We ran r²SCAN+rVV10 on PbGa2I2Br2 in C2/m and found that its hole DOS effective mass is 1.9 m₀, its effective valence band density of states (300 K) is 6.6e+19 cm⁻³ and its energy separation between the two highest valence bands is 0.29 eV.
When MnSnS4 in P2/m is calculated with r²SCAN+rVV10, the hole DOS effective mass is 3.5 m₀, the effective valence band density of states (300 K) is 1.7e+20 cm⁻³ and the energy separation to the next valence band of the same spin is 0.06 eV.
We ran r²SCAN+rVV10 on Sb(TeO3)Cl in Pnma and found that its hole DOS effective mass is 3.6 m₀, its effective valence band density of states (300 K) is 1.7e+20 cm⁻³ and its energy separation between the two highest valence bands is 0.00 eV.
We ran r²SCAN+rVV10 on SrC4O4·3H2O in P-1 and found that its hole DOS effective mass is 9.1 m₀, its effective valence band density of states (300 K) is 6.9e+20 cm⁻³ and its energy separation between the two highest valence bands is 0.00 eV.
We ran r²SCAN+U+rVV10 on FeAlO2Cl2 in Pmm2 and found that its hole DOS effective mass is 4.4 m₀, its effective valence band density of states (300 K) is 2.3e+20 cm⁻³ and its energy separation to the next valence band of the same spin is 0.31 eV.
When TaTe4I in P-1 is calculated with r²SCAN+rVV10, the hole DOS effective mass is 0.86 m₀, the effective valence band density of states (300 K) is 2e+19 cm⁻³ and the energy separation between the two highest valence bands is 0.25 eV.
When NbOCl2 in C2/m is calculated with r²SCAN+rVV10, the hole DOS effective mass is 26 m₀, the effective valence band density of states (300 K) is 3.3e+21 cm⁻³ and the energy separation between the two highest valence bands is 1.71 eV.
When NaH4I in Immm is calculated with r²SCAN+rVV10, the hole DOS effective mass is 5.4 m₀, the effective valence band density of states (300 K) is 3.1e+20 cm⁻³ and the energy separation between the two highest valence bands is 0.31 eV.